DFT results

According to r²SCAN, Ac4Mg3Cd [P4/mmm] has a volume of 34.9 Å³ per atom.
According to PBEsol, magnesium boron nitride (Mg₃BN₃) [P4/mmm] (uniaxially strained by +1% along [001]) has an energy relative to the unstrained cell of 0.720 meV/atom and a uniaxial stress, positive in tension of 2.460 GPa.
According to r²SCAN, YBiCu2O2S2 [P4mm] has a highest phonon frequency of 579 cm-1, a highest longitudinal phonon frequency at gamma of 556 cm-1, a mean phonon frequency of 215 cm-1, a Debye temperature of the mean phonon frequency of 412 K, a widest phonon gap of 0 cm-1 and a zero point energy of 39.9 meV/atom.
At the r²SCAN level, L12 erbium trialuminide shows a bulk modulus of 86 GPa.
At the r2SCAN+rVV10 shifted to the HSE06 gap level, C₆H₁₅N₃O₉ [P2₁] shows a refractive index at 589 nm (along b) of 1.60, a refractive index at 589 nm (at 23° from a) of 1.60 and a refractive index at 589 nm (at 33° from c) of 1.65.
At the WC level, In₂TiZn [P4/mmm] (at the lattice parameters of ScZnIn₂) (remark: doubtful) shows a mean Fermi velocity of 5.025 10⁵ m/s.
According to PBEsol, Al₅AsGaP₅ [Cm] ((001) in-plane biaxial strain of -2%) has a static dielectric constant of 10.9.
At the PBEsol level, CGe₆Si [P3m1] shows a lowest optical phonon at the zone centre (negative if imaginary) of 50.52 cm⁻¹.
At the r²SCAN level, NbP₂Ti [P3̄m1] shows a permittivity at 633 nm (ε1) of 1.1 and a permittivity at 633 nm (ε2) of 20.
At the r2SCAN+U level, FeGaSbO6 [C2/c] shows an elastic constant (C44) of 105 GPa, an elastic constant (C55) of 105 GPa, an elastic constant (C66) of 84.4 GPa, an elastic constant (C15) of 32.8 GPa, an elastic constant (C25) of 9.0 GPa and an elastic constant (C35) of 26.3 GPa.
According to r²SCAN, Bi₂BrO₄Tb [P4/mmm] has a rms displacement along one axis at 0 K (Tb) of 0.032 Å, a rms displacement along one axis at 0 K (Bi) of 0.030 Å, a rms displacement along one axis at 0 K (O) of 0.056 Å and a rms displacement along one axis at 0 K (Br) of 0.051 Å.
At the r²SCAN level, Mg5IrPd4 [P4/mmm] shows a resistivity times mean free path along worst axis of 19.5 ×10⁻¹⁶ Ω m².